Simulation summary

compound; symmetry; method; result
Sc3OsC4; Immm; DFT-r2SCAN; "field gradient Vzz (C) 2.23 ×10²¹ V/m²; field gradient's asymmetry (C) 0.58"
GaPt3Ni8; Cm, no. 8; DFT-r2SCAN; "field gradient Vzz (Ga) 4.32 ×10²¹ V/m²; field gradient's asymmetry (Ga) 0.53; quadrupole coupling size (Ga) 17.9 MHz; highest NQR line (Ga) 9.35 MHz"
Pt6FeNb; P4/mmm, no. 123; DFT-r2SCAN; "field gradient Vzz (Nb) 0.47 ×10²¹ V/m²; field gradient's asymmetry (Nb) 0.67; quadrupole coupling size (Nb) 3.66 MHz; highest NQR line (Nb) 0.588 MHz; field gradient Vzz (Fe) 5.36 ×10²¹ V/m²"
Tl2SeS2; Cmc2_1, no. 36; r2SCAN+rVV10; "field gradient Vzz (Se) -60.4 ×10²¹ V/m²; field gradient's asymmetry (Se) 0.33; field gradient Vzz (S) 22.1 ×10²¹ V/m²; field gradient's asymmetry (S) 0.09; quadrupole coupling size (S) 37.1 MHz; highest NQR line (S) 18.6 MHz"
Ga4ZnCa5; P4/mmm, no. 123; DFT-r2SCAN; "field gradient Vzz (Zn) 1.09 ×10²¹ V/m²; field gradient's asymmetry (Zn) 0.00; quadrupole coupling size (Zn) 3.21 MHz; highest NQR line (Zn) 0.962 MHz"
Ir12LaB6; R-3m, no. 166; DFT-r2SCAN; "field gradient Vzz (La) -10.3 ×10²¹ V/m²; field gradient's asymmetry (La) 0.00; quadrupole coupling size (La) 51.4 MHz; highest NQR line (La) 11.0 MHz; field gradient's asymmetry (B) 0.87"
Na2In2B2P4O18H2; P2_1/c, no. 14; DFT-r2SCAN; "field gradient Vzz (Na) -0.50 ×10²¹ V/m²; field gradient's asymmetry (Na) 0.37; quadrupole coupling size (Na) 1.27 MHz; highest NQR line (Na) 0.648 MHz; field gradient Vzz (In) -1.15 ×10²¹ V/m²; field gradient's asymmetry (In) 0.99"
Pd4Mg3Y2; P-3m1, no. 164; DFT-r2SCAN; "field gradient Vzz (Y) 3.73 ×10²¹ V/m²; field gradient's asymmetry (Y) 0.00"
C13H13BrN2O2; P2_1, no. 4; r2SCAN+rVV10; "field gradient Vzz (Br) 73.7 ×10²¹ V/m²; field gradient's asymmetry (Br) 0.08; quadrupole coupling size (Br) 550 MHz; highest NQR line (Br) 275 MHz"
Bi2MgZrO6; R3; DFT-r2SCAN; "field gradient Vzz (Mg) 0.68 ×10²¹ V/m²; field gradient's asymmetry (Mg) 0.00; quadrupole coupling size (Mg) 3.28 MHz; highest NQR line (Mg) 0.985 MHz; field gradient Vzz (Zr) 6.38 ×10²¹ V/m²; field gradient's asymmetry (Zr) 0.00"
Ga8Pt6Ge; R-3, no. 148; DFT-r2SCAN; "field gradient Vzz (Ge) 14.7 ×10²¹ V/m²; field gradient's asymmetry (Ge) 0.00; quadrupole coupling size (Ge) 69.7 MHz; highest NQR line (Ge) 11.6 MHz"
PdY4TeSe2; P2/m, no. 10; r2SCAN+rVV10; "field gradient Vzz (Te) 3.78 ×10²¹ V/m²; field gradient's asymmetry (Te) 0.07"